Compound & Space group & Functional & Calculated smallest direct gap [eV] \\
\hline
CaCrF$_{6}$ & #148 & HSE06 & 3.35 \\